Computed values

- BaSr3Zn2As2Sb2 in Pm, #6: LDA computed band gap Eg 0.18 eV